Simulation summary

tetragonal ZrAl2Si (#139) by SevenNet-l3i5 (machine-learned potential) => formation enthalpy -0.49 eV per atom
tetragonal scheelite BiVO4 (I41/a), F on O's site by r2SCAN with HSE06 band edges (remark: further charges may be stable) => zero-phonon line energy E_ZPL for capture of a hole by the defect with charge 0 2.20 eV, reorganisation energy λ for hole capture by a centre of charge 0 0.84 eV, average phonon energy ⟨ħω⟩ for hole trapping at a defect of charge 0 72 meV, classical activation barrier to radiationless hole capture at a centre of charge 0 0.54 eV, free-to-bound emission peak (radiative hole capture, initial q = 0) 1.35 eV, PL band width W(300 K) for hole capture by the 0 state 0.62 eV
tetragonal NiPtCuAl5 (#99) by PET-OMat-S (machine-learned potential) => lowest ω_opt(Γ) (< 0 if imaginary) 55.85 cm-1
cubic Pd3Sn2S2 (#199), Bi_Sn center, on 1 of 8 sublattice sites by GAM => substitutional energy 0.09 eV
cubic HfZrFeRu (#216) by DFT-r2SCAN => unscreened free-carrier plasma energy ħω_p 3.79 eV, lowest plasmon energy 13.11 eV, α_s (opaque sample) 45 %, luminous transmittance T_lum for a 10 nm thin film 19 %, average imaginary part of the interband relative permittivity (800–2500 nm) 36
tetragonal EuRu2As2 (#139) by DFT-r2SCAN => formation enthalpy -0.79 eV per atom
tetragonal LaNiPdSb2 (#129) by DFT-r2SCAN => reflectivity (450 nm) 44 %, reflectivity (550 nm) 47 %, reflectivity (633 nm) 50 %, reflectivity (650 nm) 50 %
InSeBr (P21/m) by DFT (LDA) => theoretical E_g 1.05 eV
monoclinic Na2RuOsO6 (#14), 189Os Mössbauer spectrum by DFT-r2SCAN => Os Mössbauer isomer shift with respect to the ¹⁸⁹Ir source -0.34 mm/s
orthorhombic LaAu3In (#63) by DFT-r2SCAN => shear modulus μ 12.0 GPa, E-modulus 34.4 GPa, negative ratio of transverse to axial strain 0.43, mass density 12.1 g/cm^3, bulk modulus of elasticity 74.6 GPa, A_U 5.7
trigonal barium antimonate (10-11)/rhombohedral alumina (01-12) interface by r2SCAN+rVV10 with HSE06 band edges => VBO (film relative to the substrate) -0.296 eV, CBO (film relative to the substrate) -3.63 eV
orthorhombic indium oxyfluoride (100)/tetragonal magnesium silicon arsenide (110) interface by r2SCAN+rVV10 with HSE06 band edges => VBO (film relative to the substrate) -3.10 eV, CBO (film relative to the substrate) -1.72 eV
orthorhombic ZrGeW2Si2 (#38) by DFT-r2SCAN => DOS within ~0.2 eV of E_F 0.421 states/eV per atom
orthorhombic CaZnGeO4 (#63), 600 K by DFT-r2SCAN => intragrain lattice thermal conductivity along a for a grain size of 100 nm 3.4 W/m-K, lattice thermal conductivity κ_L of an individual 100 nm crystallite along the b axis 3.1 W/m-K, grain-interior phonon thermal conductivity parallel to c at 100 nm grain size 7.1 W/m-K
orthorhombic W2CoB2(011) slab (#71), Co-terminated, with WB beneath by DFT-r2SCAN => electron work function 4.55 eV
rhombohedral CaSnSe2 (#166) by r2SCAN+rVV10 => mass density 4.91 g/cm^3, E_compound − E_competing phases 73 meV/atom, atomization energy per atom 4.11 eV per atom
alpha-AgF2 (Pbca) by DFT-r2SCAN => phonon free energy at 50 K 40 meV/atom, phonon free energy at 100 K 36 meV/atom, phonon free energy at 200 K 19 meV/atom, phonon free energy at 298 K -7 meV/atom, phonon free energy at 600 K -130 meV/atom, phonon free energy at 1000 K -352 meV/atom
orthorhombic YZrSi2 (#38) by DFT-r2SCAN => reflectivity (450 nm) 45 %, reflectivity (550 nm) 43 %, reflectivity (633 nm) 45 %, reflectivity (650 nm) 45 %
C15 LuFe2 by PBE+D3 => formation enthalpy -0.19 eV per atom
orthorhombic Cd2SnAs4 (#62), 300 K by r2SCAN+rVV10 => median free path of the heat carriers 100 nm, median velocity of the phonons responsible for heat conduction 1.6 km s⁻¹, median relaxation time of heat-carrying phonons 59 ps
Hf3Mn gate electrode on a-Al2O3 by r2SCAN with HSE06 band edges (remark: a learned potential made the glass; doubtful) => Schottky barrier to the valence band 4.61 eV
Sr2RhPt3 (R-3m) by DFT-r2SCAN => electric field gradient V_zz at Sr -0.05 ×10²¹ V/m², η_Q(Sr) 0.00, unsigned quadrupole coupling constant (QCC) of Sr 0.390 MHz, highest-frequency Sr NQR line 0.065 MHz, electric field gradient V_zz at Rh -6.27 ×10²¹ V/m², η_Q(Rh) 0.00
monoclinic Ba6Bi2SbN (#14) by DFT-HSE06 => theoretical E_g 0.99 eV
monoclinic InSnI3(110) slab (#12), slab thickness = 8.6 Å by DFT-r2SCAN => surface ionization energy 5.70 eV
triclinic HZO (001) [baddeleyite (001)]/cubic barium telluride (100) interface by r2SCAN+rVV10 with HSE06 band edges => VBO (film relative to the substrate) -2.80 eV, CBO (film relative to the substrate) 0.53 eV
orthorhombic Fe3Ga (#71), uniaxial strain ∥ [010]: +2% by DFT-PBEsol => lowest ω_opt(Γ) (< 0 if imaginary) 124.8 cm-1
YbBrCl2 (C2/m) by r2SCAN+rVV10 shifted to the HSE06 gap => energy at which direct absorption first reaches 1 per micrometre 2.97 eV, theoretical absorption onset relative to the band gap 0.03 eV, energy at which direct absorption first reaches 10 per micrometre 3.01 eV, direct absorption coefficient at 589 nm 0.00 per μm, maximum theoretical PV efficiency for a 0.5-micrometer-thick absorber (direct absorption only) 4.9 %
tetragonal InGaAs2(110) slab (#122) by r2SCAN+rVV10 => specific surface energy 0.76 J m-2
monoclinic LiSb3O8 (#14) by DFT-r2SCAN => highest polar LO phonon frequency 844 cm-1
rhombohedral CsRbTc2O8 (#166) by DFT-r2SCAN => m_e* 5.90 mₑ
Sr3Sc2O6 (I4/mmm) by rigid-ion Morse (force field) => volume per atom 15.5 Å^3/atom
monoclinic PoHgSe2 (#12), sheet, 4 ML by rVV10 => cleavage energy E_cl 0.60 J m-2